DFT results

Ga4SeS3 (Cmmm) was studied in PET-OMAD-S (machine-learned potential), where its volume of the unit cell equals 291.4 Å³, its number of formula units Z equals 2 and its volume per atom equals 18.21 Å³. FeB-type YNi (Pnma) was studied in r²SCAN, where its unit-cell volume (Z = 4) equals 160.6 Å³. PrRhSi (#129) was studied in PET-OMat-S (machine-learned potential), where its unit cell volume (Z = 2) equals 124.9 Å³ and its volume per atom equals 20.82 Å³. Ta5Fe (#123) was studied in r²SCAN, where its cell volume V equals 101.3 Å³, its number of atoms in the cell equals 6 and its volume per atom equals 16.88 Å³. Within r²SCAN, MoTcCH (#160) is found to have a volume of the unit cell (hexagonal axes, Z = 3) of 109.7 Å³ and a volume per atom of 9.140 Å³. Sc2O3 (#61) was studied in rigid-ion Morse (force field), where its unit-cell volume (Z = 8) equals 462.6 Å³ and its volume per atom equals 11.57 Å³. SbF3 (#40) was studied in MACE-MPA-0+D3(BJ) (machine-learned potential), where its unit cell volume (16 atoms) equals 269.7 Å³. Within r²SCAN, CrPtZn2 (#225) is found to have a volume of the unit cell (16 atoms) of 226.2 Å³.